Computed values

- Cl16K8Pb3Sn (C2/m, no. 12): DD-r²SCANH with spin-orbit coupling calculated band gap 4.85 eV
- Ga6N5P (R3, no. 146): r2SCAN meta-GGA median energy of the optical transitions 6.878 eV
- CdCu2S2SiTe2 (Fmm2, no. 42), magnesium incorporated on the copper sublattice, at the allowed chemical potentials that minimize its formation energy: r²SCAN with HSE06 band edges formation energy with Fermi level at valence band top (charge +1) 0.48 eV, formation energy with Fermi level at valence band top (charge 0) 1.63 eV, formation energy with Fermi level at valence band top (charge -1) 3.06 eV
- CuGe4Ir3La2 (P-4m2, no. 115): r2SCAN meta-GGA field gradient Vzz (La) 6.02 ×10²¹ V/m², field gradient's asymmetry (La) 0.78, quadrupole coupling size (La) 30.0 MHz, highest NQR line (La) 6.00 MHz, field gradient Vzz (Cu) 3.05 ×10²¹ V/m², field gradient's asymmetry (Cu) 0.00
- Mo2Ta3W2 (P-1, no. 2), (001)-oriented surface, 11.9 Å thick layer: TM (remark: doubtful: it includes the strain energy of another functional's geometry) surface energy 3.80 J/m2
- Al3AsInN3 (Pm, no. 6), at 4 GPa: r2SCAN meta-GGA density of states within about 0.2 eV of the Fermi level 0.044 states/eV per atom
- Ni3Rh7 (C2/m, no. 12): r²SCAN+SOC spin magnetisation 0.59 T
- ZnWO4 (P2/c), holes: HSE06+SOC highest power factor over relaxation time (300 K) 30 ×10¹⁰ W/(m K² s), highest power factor over relaxation time (600 K) 41 ×10¹⁰ W/(m K² s), highest power factor over relaxation time (900 K) 43 ×10¹⁰ W/(m K² s)
- melt-quenched amorphous Si0.52Al0.34La0.14OxNy (N/(N+O) = 0.1): r²SCAN+rVV10 (remark: a learned potential made the glass; this method failed its lab check; its conductivities tend to be low) Allen-Feldman thermal conductivity (100 K) 0.396 W/(m K), Allen-Feldman thermal conductivity (150 K) 0.567 W/(m K), Allen-Feldman thermal conductivity (200 K) 0.691 W/(m K), Allen-Feldman thermal conductivity (250 K) 0.781 W/(m K), Allen-Feldman thermal conductivity (400 K) 0.940 W/(m K), Allen-Feldman thermal conductivity (500 K) 0.996 W/(m K)
- RbNaMoF6 (P-31c): r²SCAN+U electrons per atom (filled shells, Rb 4p) 6.0, band centre from the valence band top (filled shells, Rb 4p) -8.96 eV, electrons per atom (filled shells, Mo 4d) 3.4, band centre from the valence band top (filled shells, Mo 4d) -3.84 eV, electrons per atom (filled shells, F 2p) 5.6, band centre from the valence band top (filled shells, F 2p) -4.08 eV
- Al2Y (P6_3/mmc, no. 194): r2SCAN meta-GGA permittivity at 633 nm (ε1) 5.1, permittivity at 633 nm (ε2) 28
- AlB2-type ScB2 (P6/mmm), Sc 2p core level, reference: scandium, in space group 194: r2SCAN meta-GGA binding energy from the Fermi level 397.71 eV, binding energy shift -0.59 eV, initial state part of the shift -1.27 eV, screening part of the shift 0.68 eV
- Mg2PdCu2 (R-3m): r2SCAN meta-GGA (remark: metallic, and in good metals electrons carry most of the heat) bulk over shear modulus 2.58, longitudinal sound speed 4.69 km/s, transverse sound speed 2.37 km/s, mean sound speed 2.66 km/s, Debye temperature 323 K, minimum lattice thermal conductivity 0.88 W/(m K)
- NbReS6W (P2_1/m, no. 11), temperature: 300: r²SCAN+rVV10 mean lattice thermal conductivity with one isotope of each element at 300 K by the Boltzmann equation in r2SCAN 59.99 W/(m K), share of the heat-carrying phonons' scattering that is by four-phonon collisions at 300 K by the Boltzmann equation in r2SCAN 3.1 %, free path beyond which half of the heat is carried at 300 K by the Boltzmann equation in r2SCAN 220.2 nm
- Cl6CsInMn (P312, no. 149): r²SCAN+U+rVV10 energy above hull 28 meV/atom, density 2.97 g/cm³
- InNp2Rb3S6 (C2/m, no. 12): r²SCAN+rVV10 effective density of valence states at 300 K 7.3e+19 per cm³, distance to the next valence band of its spin 0.00 eV, distance to the valence top of the other spin 2.13 eV